Formula, Symmetry, Method, Remark, Result
In2Si2O7, C2/m, GGA-PBEsol, -, unit cell volume (Z = 2) 265.2 Å³
Mg4As2Se, P4/mmm, GGA-PBEsol, -, unit cell volume (Z = 1) 158.2 Å³; volume per atom 22.60 Å³
Pb2HgSe2Te, #8, PET-MAD-S 1.6 (machine-learned potential), -, unit cell volume (12 atoms) 381.5 Å³
AuCu3-type YPd3, -, PBE+D3, -, cell volume (4 atoms) 67.40 Å³
Na3AgCu2O6, #12, r2SCAN+rVV10, -, unit cell volume (Z = 2) 280.3 Å³
Cd4SSeTe2, #121, r²SCAN, -, unit cell volume 495.4 Å³; number of formula units Z 2
SiGeSb, #164, HSE12s+SOC, -, unit cell volume 184.4 Å³; number of formula units Z 2
Cs2BiInI6, #225, r²SCAN, -, unit cell volume 1989 Å³; number of atoms in the cell 40
Mg2CuAlTe4, #121, MACE-MPA-0 (machine-learned potential), -, volume of the unit cell 500.7 Å³; number of formula units Z 2
Ti2InC, P63/mmc, PET-OMat-S (machine-learned potential), -, unit-cell volume (8 atoms) 121.7 Å³; volume per atom 15.22 Å³
W2Mo2SSe7, #156, rVV10, -, cell volume (12 atoms) 251.8 Å³
Ge2SiC, #160, GGA-PBE, -, cell volume (hexagonal axes) 195.1 Å³; number of atoms in the cell 12; volume per atom 16.26 Å³
MoFeGe, #216, r2SCAN+rVV10, -, unit cell volume 172.6 Å³; number of formula units Z 4
MgPt2Sn, #139, GGA-PBEsol, -, volume of the conventional unit cell (8 atoms) 133.1 Å³
ZrPdAg, #129, SCAN+rVV10, -, unit cell volume 107.6 Å³; number of atoms in the cell 6
DyLi2Pb, #225, GGA-PBEsol, doubtful, unit cell volume (Z = 4) 325.4 Å³; volume per atom 20.34 Å³
molybdenum disilicide, #63, GGA-PBEsol, -, unit-cell volume (Z = 4) 161.8 Å³
ScRh2PtB, P4/mmm, WC, -, unit-cell volume (Z = 1) 69.83 Å³
CsCl-type ruthenium aluminide, -, vdW-DF3-opt2, -, unit cell volume (2 atoms) 26.69 Å³
Mo3CoPtN, #198, r²SCAN, -, cell volume V 307.0 Å³; number of atoms in the cell 24
SnGeS4, I41/a, PBE+D3(BJ), -, unit-cell volume 571.2 Å³; number of formula units Z 4; volume per atom 23.80 Å³
Ca2Ag3Sn, #69, r²SCAN, -, cell volume V (48 atoms) 1161 Å³
NaSrVO4, Pnma, PBE+U, -, conventional cell volume 434.8 Å³; number of atoms in the cell 28; volume per atom 15.53 Å³
SnGe2S3, #156, GGA-PBE, -, unit-cell volume (6 atoms) 134.6 Å³